First-principles data

Compound; Symmetry; System; Functional; Remark; Result
MnIrO4; I41md; gap: own, wavelength: 365, period: 100, width: 30, height: 150; r2SCAN, with independent particles; -; "365 nm refractive index (RI) of the film 2.53; Im(ñ) of the film at 365 nm 1.16"
chalcopyrite zinc tin phosphide; I4̄2d; electrons in the conduction band; HSE06 with spin–orbit coupling; -; max. power factor/τ (Seebeck magnitude ≥ 100 μV/K, T = 300 K) 18 ×10¹⁰ W/(m K² s)
HfScP₂; I4₁/amd; Mo-for-Hf substitution (Mo_Hf), 1 in every 8 substituted; MS-PBEl; doubtful: it includes the strain energy of another functional's geometry; substitutional energy 2.92 eV
Fe5Si; P-62m; +0.5% biaxial strain in the (0001) plane; OFR2; -; atomic volume 10.3 Å³/atom
CoMn₃Mo₂; R3̄m; -; r²SCAN; -; "shortest Mn–Co bond length 2.39 Å; NN Mn–Mn separation 2.39 Å; shortest Mo–Mn bond length 2.80 Å"
Sn3S4Se2; R3; sheet, 3 layers; MACE-MPA-0+D3(BJ) (machine-learned potential); -; energy of cleavage 0.37 J/m²
MgCu₃Si₄O₁₂; Pmma; -; r2SCAN+U; -; formation energy -2.38 eV/atom
Zn4Te3Se; P-43m; Zn vacancy; r2SCAN+rVV10 with HSE06 band edges; -; "number of singly occupied orbitals in the -1 charge state 1; number of singly occupied orbitals in the -2 charge state 0.00"
C16H16BeN2O3; P-1; -; r2SCAN+rVV10; -; "electron density-of-states effective mass 3.7 m0; conduction band effective density of states Nc at room temperature 1.8e+20 cm⁻³; energy separation between the two lowest conduction bands 0.17 eV; hole effective mass 11 m0; hole DOS effective mass 10 m0; effective density of states at the valence band edge at room temperature 8.5e+20 cm⁻³"
WCa₃N₃; P6₃/m; -; r²SCAN; -; formation energy -1.03 eV/atom
Sr4CaO5; I4/m; Cr on Ca's site, in the growth that favours it most; r2SCAN with HSE06 band edges; further charges may be stable; "defect formation energy at the valence band maximum (q = +4) -5.06 eV; defect formation energy at the valence band maximum (q = +3) -4.61 eV; defect formation energy at the valence band maximum (q = +2) -3.48 eV; defect formation energy at the valence band maximum (q = +1) -1.76 eV; defect formation energy at the valence band maximum (q = 0) 1.43 eV"
Ga₄Ti₂Y; I4/mmm; -; r²SCAN; metallic, and in good metals electrons carry most of the heat; "κe (Wiedemann–Franz, 300 K) 18 W m-1 K-1; ratio of bulk modulus to shear modulus 1.65; longitudinal wave velocity 5.45 km s⁻¹; transverse acoustic velocity 3.16 km s⁻¹; average speed of sound 3.50 km s⁻¹; Debye temperature (ΘD) 401 K; minimum lattice thermal conductivity 0.96 W m-1 K-1"